When TiPd2Cu [I4/mmm] is calculated with vdW-DF3-opt2, the volume of the unit cell is 112.5 Å³, the number of atoms in the cell is 8 and the volume per atom is 14.06 Å³.

When LaNiCu<sub>2</sub> [R-3m] is calculated with mBEEF, the cell volume V (hexagonal axes, Z = 3) is 215.9 Å³.

When ScPt<sub>2</sub>Al [Fm-3m] is calculated with r2SCAN meta-GGA, the cell volume is 256.1 Å³ and the number of formula units Z is 4.

We ran PET-OMat-S (machine-learned potential) on CsHg2TlTe4 [I222] and found that its unit cell volume is 721.5 Å³ and its number of formula units Z is 2.

We ran r2SCAN meta-GGA on RuGaAl [P4/mmm] and found that its unit cell volume is 82.68 Å³, its number of formula units Z is 2 and its volume per atom is 13.78 Å³.

When CaAl2S4 [I-4] is calculated with PET-OMat-S (machine-learned potential) (remark: doubtful: it relaxed to a cell whose proportions differ from the given one's by over 8%), the cell volume (Z = 2) is 335.7 Å³.

We ran r2SCAN+D4 on In2Br5Cl [P1] and found that its conventional cell volume is 247.6 Å³ and its number of formula units Z is 1.

We ran r2SCAN+rVV10 on CoAuSn4 [P4/mmm] and found that its volume of the unit cell is 130.9 Å³ and its number of formula units Z is 1.

We ran MACE-MPA-0 (machine-learned potential) on Gd2S3-type Y2O3 [Pnma] and found that its conventional cell volume is 263.7 Å³ and its number of formula units Z is 4.

When NaAlSe<sub>2</sub> [R3m] is calculated with r2SCAN meta-GGA, the unit cell volume (hexagonal axes) is 253.6 Å³ and the number of atoms in the cell is 12.

When tribarium tungstate (Ba<sub>3</sub>WO<sub>6</sub>) [Fm-3m] is calculated with r2SCANh, the unit-cell volume (40 atoms) is 689.2 Å³.

When Ba<sub>2</sub>SrHf<sub>3</sub>O<sub>9</sub> [Cmmm] is calculated with r2SCAN meta-GGA, the unit cell volume (Z = 2) is 431.1 Å³.

When TlAlF<sub>4</sub>·H<sub>2</sub>O [P-1] is calculated with r2SCAN meta-GGA, the cell volume is 224.1 Å³ and the number of formula units Z is 2.

We ran r2SCAN meta-GGA on Ba<sub>2</sub>La<sub>2</sub>Ge<sub>4</sub>O<sub>13</sub> [C2/c] and found that its unit cell volume (Z = 4) is 1284 Å³.

When ZnCN2 [R-3m] is calculated with BEEF-vdW, the volume of the conventional unit cell (hexagonal axes) is 134.2 Å³ and the number of atoms in the cell is 12.

When Sc<sub>2</sub>BiS [R-3m] is calculated with r2SCAN meta-GGA, the unit-cell volume (hexagonal axes) is 263.3 Å³, the number of atoms in the cell is 12 and the volume per atom is 21.94 Å³.

We ran r2SCAN+D3(BJ) on CB4Cl6O [R3m] and found that its unit cell volume (hexagonal axes) is 767.4 Å³ and its number of formula units Z is 3.

We ran DFT-LDA on GaIn<sub>4</sub>As<sub>5</sub> [Cm] and found that its unit cell volume (20 atoms) is 529.6 Å³.

When BaPd<sub>2</sub>P<sub>2</sub> [P4/mmm] is calculated with HSE06 hybrid DFT, the unit cell volume is 104.8 Å³, the number of formula units Z is 1 and the volume per atom is 20.97 Å³.

When TaNbIr<sub>4</sub>Al<sub>6</sub> [I4/mmm] is calculated with r2SCAN meta-GGA, the unit cell volume is 347.1 Å³, the number of formula units Z is 2 and the volume per atom is 14.46 Å³.

We ran MACE-MPA-0 (machine-learned potential) on Mg<sub>2</sub>SnSiN<sub>4</sub> [I-4] and found that its unit-cell volume is 201.8 Å³, its number of atoms in the cell is 16 and its volume per atom is 12.61 Å³.

When hexagonal tungsten silicide is calculated with CHGNet 0.3.0 (machine-learned potential), the unit-cell volume is 122.5 Å³ and the number of formula units Z is 3.

We ran PBE+D3(BJ) on NbMoSe3Te [P3m1] and found that its volume of the unit cell is 128.5 Å³ and its number of formula units Z is 1.

When Nb3Pd2 [I4/mmm] is calculated with r2SCAN meta-GGA, the volume of the unit cell is 165.1 Å³ and the number of atoms in the cell is 10.

We ran SevenNet-l3i5 (machine-learned potential) on PtPdGeSi [Pmc2<sub>1</sub>] and found that its volume of the unit cell (8 atoms) is 128.2 Å³ and its volume per atom is 16.03 Å³.

When RbK2NaI4 [P2/m] is calculated with HSE06 hybrid DFT, the unit-cell volume is 354.8 Å³, the number of atoms in the cell is 8 and the volume per atom is 44.36 Å³.

We ran DFT (PBEsol) on Sc<sub>2</sub>Pd<sub>2</sub>Pb [P4/mbm] and found that its unit cell volume (Z = 2) is 190.3 Å³.

When Gd<sub>4</sub>MgRh [F-43m] is calculated with r2SCAN meta-GGA, the cell volume (Z = 16) is 2659 Å³.

We ran DFT (PBEsol) on ZrSi<sub>2</sub>C<sub>3</sub> [Imm2] and found that its unit-cell volume is 144.4 Å³ and its number of formula units Z is 2.

When RuPtZnAl [F-43m] is calculated with HSE06 hybrid DFT, the unit cell volume is 216.7 Å³, the number of atoms in the cell is 16 and the volume per atom is 13.55 Å³.

When CuAuNiSn<sub>2</sub> [P3m1] is calculated with TM, the volume of the unit cell (5 atoms) is 86.03 Å³.

When Ru<sub>2</sub>Ag [P-6m2] is calculated with PET-OMat-S (machine-learned potential), the volume of the conventional unit cell (Z = 2) is 90.23 Å³.